Computed values

Compound; Symmetry; Method; Result
tetragonal Cs4NiAg2O2; I4/mmm; DFT-PBE; "volume of the conventional unit cell 701.1 Å³; number of atoms in the cell 18"
PbFCl-type LaSeF; P4/nmm; DFT-r2SCAN; "unit cell volume (6 atoms) 123.9 Å³; volume per atom 20.65 Å³"
orthorhombic Ca3(PO4)2; Amm2; DFT-r2SCAN; "unit cell volume (26 atoms) 350.7 Å³; volume per atom 13.49 Å³"
cubic Hf3Os; Pm-3m; DFT-PBE; "unit-cell volume 78.88 Å³; number of atoms in the cell 4"
GeSiCSn; Pmm2; DFT-PBEsol; "cell volume V 71.62 Å³; number of atoms in the cell 4"
monoclinic InGa2N3; Cm; GFN1-xTB (tight binding); unit cell volume (24 atoms) 341.7 Å³
Sc4PtCu2Ga; R-3m; DFT-PBEsol; "unit cell volume (hexagonal axes) 411.5 Å³; number of formula units Z 3"
Mo; Im-3m; DFT-PBEsol; unit cell volume (2 atoms) 30.71 Å³
hexagonal TiSe; P63/mmc; OFR2; "volume of the unit cell 67.24 Å³; number of atoms in the cell 4; volume per atom 16.81 Å³"
tetragonal Ir5GaAl4; P4/mmm; DFT-r2SCAN; "volume of the unit cell (10 atoms) 134.9 Å³; volume per atom 13.49 Å³"
monoclinic Hg3TeS2; C2; r2SCAN+rVV10; "volume of the unit cell (24 atoms) 639.0 Å³; volume per atom 26.62 Å³"
scheelite-type BaMoO4; I41/a; BEEF-vdW; unit cell volume (24 atoms) 423.6 Å³
rhombohedral Ca4ZnSe5; R-3m; PET-MAD-S 1.6 (machine-learned potential); "cell volume V (hexagonal axes) 738.3 Å³; number of formula units Z 3; volume per atom 24.61 Å³"
orthorhombic GdIr2Cd2Al8; Cmcm; PBE+U; unit-cell volume (Z = 4) 894.9 Å³
tetragonal UBi2; P4/nmm; DFT-r2SCAN; conventional cell volume (Z = 2) 185.9 Å³
rhombohedral K3B6O10Cl; R3m; DFT-r2SCAN; "conventional cell volume (hexagonal axes, Z = 3) 778.8 Å³; volume per atom 12.98 Å³"